Calculated properties

formula  space group  method  result
monoclinic La3Pt5  C2/m  DFT-r2SCAN  plasma frequency ωp 2.19 eV; Fermi velocity vF (rms) 3.27 ×10⁵ m/s; resistivity–mean free path product (ρλ) 35.8 ×10⁻¹⁶ Ω m²; smallest principal plasma frequency 1.95 eV; largest principal value of ωp 2.57 eV; ρλ along the most favorable axis 27.5 ×10⁻¹⁶ Ω m²
monoclinic Hf2N3Nb  C2/m  DFT-r2SCAN  plasma frequency ωp 6.50 eV; Fermi velocity vF (rms) 7.45 ×10⁵ m/s; resistivity–mean free path product (ρλ) 9.17 ×10⁻¹⁶ Ω m²; smallest principal plasma frequency 5.44 eV; largest principal value of ωp 7.20 eV; ρλ along the most favorable axis 7.43 ×10⁻¹⁶ Ω m²
NaNiPu2S4  Cmcm  DFT-r2SCAN  plasma frequency ωp 1.16 eV; Fermi velocity vF (rms) 1.71 ×10⁵ m/s; resistivity–mean free path product (ρλ) 66.2 ×10⁻¹⁶ Ω m²; smallest principal plasma frequency 0.67 eV; largest principal value of ωp 1.61 eV; ρλ along the most favorable axis 36.9 ×10⁻¹⁶ Ω m²
tetragonal MoSi2Ti2  P4/mbm  DFT-r2SCAN  plasma frequency ωp 2.62 eV; Fermi velocity vF (rms) 3.46 ×10⁵ m/s; resistivity–mean free path product (ρλ) 26.0 ×10⁻¹⁶ Ω m²; smallest principal plasma frequency 2.57 eV; largest principal value of ωp 2.70 eV; ρλ along the most favorable axis 23.9 ×10⁻¹⁶ Ω m²
hexagonal AuC2InZr4  P-6m2  DFT-r2SCAN  plasma frequency ωp 3.42 eV; Fermi velocity vF (rms) 4.16 ×10⁵ m/s; resistivity–mean free path product (ρλ) 20.1 ×10⁻¹⁶ Ω m²; smallest principal plasma frequency 1.59 eV; largest principal value of ωp 4.04 eV; ρλ along the most favorable axis 15.0 ×10⁻¹⁶ Ω m²
tetragonal CuGa2LaPt  P4/nmm  DFT-r2SCAN  plasma frequency ωp 4.13 eV; Fermi velocity vF (rms) 4.74 ×10⁵ m/s; resistivity–mean free path product (ρλ) 14.5 ×10⁻¹⁶ Ω m²; smallest principal plasma frequency 3.65 eV; largest principal value of ωp 4.35 eV; ρλ along the most favorable axis 12.7 ×10⁻¹⁶ Ω m²
tetragonal CaMgOY2  P4/mmm  DFT-r2SCAN  plasma frequency ωp 2.05 eV; Fermi velocity vF (rms) 2.13 ×10⁵ m/s; resistivity–mean free path product (ρλ) 27.2 ×10⁻¹⁶ Ω m²; smallest principal plasma frequency 1.15 eV; largest principal value of ωp 2.37 eV; ρλ along the most favorable axis 20.5 ×10⁻¹⁶ Ω m²
EuMn2As2  P-3m1  DFT-r2SCAN  plasma frequency ωp 0.74 eV; Fermi velocity vF (rms) 1.86 ×10⁵ m/s; resistivity–mean free path product (ρλ) 175 ×10⁻¹⁶ Ω m²; smallest principal plasma frequency 0.59 eV; largest principal value of ωp 0.80 eV; ρλ along the most favorable axis 152 ×10⁻¹⁶ Ω m²
Y3BC3  P4/mmm  DFT-r2SCAN  plasma frequency ωp 1.99 eV; Fermi velocity vF (rms) 3.85 ×10⁵ m/s; resistivity–mean free path product (ρλ) 50.6 ×10⁻¹⁶ Ω m²; smallest principal plasma frequency 1.90 eV; largest principal value of ωp 2.16 eV; ρλ along the most favorable axis 42.3 ×10⁻¹⁶ Ω m²
cubic neptunium hexaboride  Pm-3m  DFT-r2SCAN  plasma frequency ωp 2.24 eV; Fermi velocity vF (rms) 2.74 ×10⁵ m/s; resistivity–mean free path product (ρλ) 29.2 ×10⁻¹⁶ Ω m²
cubic AgCa2In  Fm-3m  DFT-r2SCAN  plasma frequency ωp 5.53 eV; Fermi velocity vF (rms) 7.31 ×10⁵ m/s; resistivity–mean free path product (ρλ) 12.2 ×10⁻¹⁶ Ω m²
tetragonal GaIrNiTa  I-4m2  DFT-r2SCAN  plasma frequency ωp 1.48 eV; Fermi velocity vF (rms) 3.30 ×10⁵ m/s; resistivity–mean free path product (ρλ) 83.0 ×10⁻¹⁶ Ω m²; smallest principal plasma frequency 1.10 eV; largest principal value of ωp 2.04 eV; ρλ along the most favorable axis 49.9 ×10⁻¹⁶ Ω m²
orthorhombic Mo2NbW  Immm  DFT-r2SCAN  plasma frequency ωp 7.02 eV; Fermi velocity vF (rms) 8.61 ×10⁵ m/s; resistivity–mean free path product (ρλ) 9.21 ×10⁻¹⁶ Ω m²; smallest principal plasma frequency 6.44 eV; largest principal value of ωp 7.41 eV; ρλ along the most favorable axis 8.18 ×10⁻¹⁶ Ω m²
tetragonal AuIr3La2Sn4  P-4m2  DFT-r2SCAN  plasma frequency ωp 3.91 eV; Fermi velocity vF (rms) 4.89 ×10⁵ m/s; resistivity–mean free path product (ρλ) 16.5 ×10⁻¹⁶ Ω m²; smallest principal plasma frequency 1.96 eV; largest principal value of ωp 4.58 eV; ρλ along the most favorable axis 12.0 ×10⁻¹⁶ Ω m²
monoclinic Cu2Ni4Si7  C2/m  DFT-r2SCAN  plasma frequency ωp 4.14 eV; Fermi velocity vF (rms) 7.53 ×10⁵ m/s; resistivity–mean free path product (ρλ) 22.9 ×10⁻¹⁶ Ω m²; smallest principal plasma frequency 2.44 eV; largest principal value of ωp 5.91 eV; ρλ along the most favorable axis 11.6 ×10⁻¹⁶ Ω m²
orthorhombic BCFe6  Pmc21  DFT-r2SCAN  plasma frequency ωp 2.72 eV; Fermi velocity vF (rms) 2.23 ×10⁵ m/s; resistivity–mean free path product (ρλ) 18.9 ×10⁻¹⁶ Ω m²; smallest principal plasma frequency 2.46 eV; largest principal value of ωp 2.93 eV; ρλ along the most favorable axis 18.3 ×10⁻¹⁶ Ω m²